Computed values

Formula; Space group; Case; Method; ΔE_H* (HSE06+D4) [eV]
Sc3GaO6; Ia-3; (111) surface; the study of adsorption in HSE06+D4 (starting from r²SCAN's structures); 0.76